Simulation summary

Crystal, Symmetry, Functional, Result, experimental value
EuCd2, #74, r2SCAN, energy above the convex hull 0.0 meV atom⁻¹; E_coh 1.82 eV per atom; DOS at the Fermi level 0.74 per eV per atom; bare electronic specific heat coefficient γ 5.22 mJ/(mol K²); density 7.62 g/cm3, -
MgVFe4, #216, r2SCAN, energy above the convex hull 116 meV atom⁻¹; E_coh 4.14 eV per atom; DOS at the Fermi level 0.32 per eV per atom; bare electronic specific heat coefficient γ 4.50 mJ/(mol K²); density 6.17 g/cm3, -
Y2UAs3, #139, r2SCAN, energy above the convex hull 11 meV atom⁻¹; E_coh 5.33 eV per atom; DOS at the Fermi level 0.29 per eV per atom; bare electronic specific heat coefficient γ 4.14 mJ/(mol K²); density 7.11 g/cm3; heat of formation with spin-orbit effects included -1.608 eV per atom, -
NiCu, #194, r2SCAN, energy above the convex hull 49 meV atom⁻¹; E_coh 4.22 eV per atom; DOS at the Fermi level 0.58 per eV per atom; bare electronic specific heat coefficient γ 2.74 mJ/(mol K²); density 9.32 g/cm3, -
TiTa3C4, Pm-3m, r2SCAN, energy above the convex hull 1 meV atom⁻¹; E_coh 8.19 eV per atom; DOS at the Fermi level 0.29 per eV per atom; bare electronic specific heat coefficient γ 5.36 mJ/(mol K²); density 12.17 g/cm3; heat of formation with spin-orbit effects included -0.806 eV per atom, -
rubidium sesquioxide (Rb4(O2)3), #1, r2SCAN, energy above the convex hull 0.0 meV atom⁻¹; E_coh 3.02 eV per atom; DOS at the Fermi level 0.63 per eV per atom; bare electronic specific heat coefficient γ 15.0 mJ/(mol K²); density 3.72 g/cm3, "Rb4(O2)3 (D7_3, I-43d): density 3.53 g/cm³"
Sr2Au4ZnSi3, #115, r2SCAN, energy above the convex hull 6 meV atom⁻¹; E_coh 3.81 eV per atom; DOS at the Fermi level 0.40 per eV per atom; bare electronic specific heat coefficient γ 9.5 mJ/(mol K²); density 9.19 g/cm3; heat of formation with spin-orbit effects included -0.564 eV per atom, -
BaAg2P4, #70, r2SCAN, energy above the convex hull 34 meV atom⁻¹; E_coh 3.51 eV per atom; DOS at the Fermi level 0.08 per eV per atom; bare electronic specific heat coefficient γ 1.33 mJ/(mol K²); density 5.17 g/cm3, -
Nb6Cr5Al, Immm, r2SCAN, energy above the convex hull 190 meV atom⁻¹; E_coh 4.87 eV per atom; DOS at the Fermi level 0.78 per eV per atom; bare electronic specific heat coefficient γ 22.1 mJ/(mol K²); density 7.73 g/cm3, -
InBi3, #21, r2SCAN+rVV10, energy above the convex hull 68 meV atom⁻¹; E_coh 2.52 eV per atom; DOS at the Fermi level 0.47 per eV per atom; bare electronic specific heat coefficient γ 4.40 mJ/(mol K²); density 9.87 g/cm3; heat of formation with spin-orbit effects included 0.047 eV per atom, -
BaAuGa2Sn, #44, r2SCAN, energy above the convex hull 11 meV atom⁻¹; E_coh 3.46 eV per atom; DOS at the Fermi level 0.35 per eV per atom; bare electronic specific heat coefficient γ 4.10 mJ/(mol K²); density 8.03 g/cm3; heat of formation with spin-orbit effects included -0.590 eV per atom, -
hexagonal cuprous phosphide (Cu3P), -, r2SCAN, energy above the convex hull 50 meV atom⁻¹; E_coh 3.81 eV per atom; DOS at the Fermi level 0.07 per eV per atom; bare electronic specific heat coefficient γ 0.72 mJ/(mol K²); density 7.49 g/cm3, density 7.147 g/cm³
Ca2ZrPt4Ge3, #115, r2SCAN, energy above the convex hull 83 meV atom⁻¹; E_coh 5.34 eV per atom; DOS at the Fermi level 0.52 per eV per atom; bare electronic specific heat coefficient γ 12.2 mJ/(mol K²); density 10.09 g/cm3; heat of formation with spin-orbit effects included -0.905 eV per atom, -
Pd7InAs2, #139, r2SCAN, energy above the convex hull 25 meV atom⁻¹; E_coh 4.14 eV per atom; DOS at the Fermi level 0.38 per eV per atom; bare electronic specific heat coefficient γ 9.0 mJ/(mol K²); density 10.22 g/cm3, -
MgRh2Al10, Cmcm, r2SCAN, energy above the convex hull 17 meV atom⁻¹; E_coh 4.15 eV per atom; DOS at the Fermi level 0.21 per eV per atom; bare electronic specific heat coefficient γ 6.2 mJ/(mol K²); density 4.03 g/cm3, -
ScV5Ru6, #65, r2SCAN, energy above the convex hull 29 meV atom⁻¹; E_coh 5.79 eV per atom; DOS at the Fermi level 0.63 per eV per atom; bare electronic specific heat coefficient γ 17.8 mJ/(mol K²); density 9.02 g/cm3, -